* AlGe5 (C2/m): DFT (r2SCAN) density 4.92 g/cm^3, ΔE vs. competing phases 32 meV per atom, crystal binding energy relative to isolated atoms 3.80 eV/atom, electronic DOS g(E$_F$) 0.07 per eV per atom
* BeSe$_7$TeZn$_7$ (P3m1, #156): DFT (r2SCAN) density 5.22 g/cm^3, ΔE vs. competing phases 40 meV per atom, crystal binding energy relative to isolated atoms 2.92 eV/atom
* Co$_6$Nb$_2$Ta$_5$ (R$\bar{3}$m, #166): DFT (r2SCAN) density 12.9 g/cm^3
* Ca$_6$Pd$_5$ (Immm, #71): DFT (r2SCAN) density 4.95 g/cm^3, ΔE vs. competing phases 28 meV per atom, crystal binding energy relative to isolated atoms 3.62 eV/atom, electronic DOS g(E$_F$) 0.36 per eV per atom
* Al$_5$C$_3$ (P31m, #157), NSP calculation: r²SCAN+rVV10 density 2.77 g/cm^3, crystal binding energy relative to isolated atoms 5.22 eV/atom
* amorphous Sb$_{22}$Se$_{78}$: r²SCAN+rVV10 (remark: a learned potential made the glass) density 4.804 g/cm^3, average coordination number 2.32, E$_{form}$ -0.0469 eV/atom
* Fe$_6$GaSn$_2$Ta$_3$ (Immm, #71): DFT (r2SCAN) density 11.52 g/cm^3, ΔE vs. competing phases 69 meV per atom, crystal binding energy relative to isolated atoms 5.16 eV/atom, electronic DOS g(E$_F$) 0.45 per eV per atom
* TiGe3 (P21/m): DFT (r2SCAN) density 5.69 g/cm^3, ΔE vs. competing phases 75 meV per atom, crystal binding energy relative to isolated atoms 4.34 eV/atom, electronic DOS g(E$_F$) 0.19 per eV per atom